Computed values

Calculations on PdTi2N in R3m with PBEsol+DMFT yield an electronic specific-heat coefficient γ of 9.412 mJ/(mol K²).
Calculations on IrPd2 in I4/mmm with PBEsol+DMFT yield an electronic specific-heat coefficient γ of 11.238 mJ/(mol K²).
With PBEsol+DMFT, we obtain for NiPd2Si2 in P3m1 an electronic specific-heat coefficient γ of 11.535 mJ/(mol K²).
Calculations on CdCo2ZrHf in C2 with PBEsol+DMFT yield an electronic specific-heat coefficient γ of 13.035 mJ/(mol K²).
Calculations on the (101) surface plane of Sn4NiPd in P4/mmm (slab thickness = 3.7 Å) with PBEsol+DMFT yield an electronic specific-heat coefficient γ of 13.044 mJ/(mol K²).
With PBEsol+DMFT, we obtain for Mo2V2C3 in R3m (at 8 GPa) an electronic specific-heat coefficient γ of 11.228 mJ/(mol K²).
Calculations on TiErSi in P4/nmm (biaxially strained by +2.4% in the (110) plane) with PBEsol+DMFT yield an electronic specific-heat coefficient γ of 7.359 mJ/(mol K²).
Calculations on NiLa2As2 in I4/mmm with PBEsol+DMFT yield an electronic specific-heat coefficient γ of 1.635 mJ/(mol K²).